C20H18N4O12S2 (No. 2) / r²SCAN / electronic band gap at the r2SCAN level without SOC: 2.67 eV